Computed values

PBEsol predicts that BaAl2SiSe6 (P1) (+2.4% biaxial strain in the (010) plane, other dimensions held) has a lowest optical phonon at the zone centre (negative if imaginary) of 41.50 cm⁻¹. r²SCAN+rVV10 gives the (10-1) surface of Ba2Sb3 (P21/c) (remark: perhaps lowered by a distortion) a surface energy of 0.59 J/m2. HSE06 predicts that interstitial bismuth (Bi_i) in cubic Bi3Ga5O12 (Ia-3d) (remark: further charges may be stable) has a transition level above valence band (+3/+1) of 2.61 eV, a transition level below conduction band (+3/+1) of 1.80 eV and a transition level above valence band (+1/-1) of 3.29 eV. TPSS predicts that Si substituting for P (site 2 of 5) in In6P5As (Pm) (1 in 10) has a theoretical widest gap near the Fermi level of 0.319 eV and a theoretical gap between filled and empty levels of 0.000 eV.